First-principles data

At the DFT-PBEsol level, AgCuMgSnTe4 [I-4] shows a volume of the conventional unit cell (16 atoms) of 494.9 Å³ and a volume per atom of 30.93 Å³.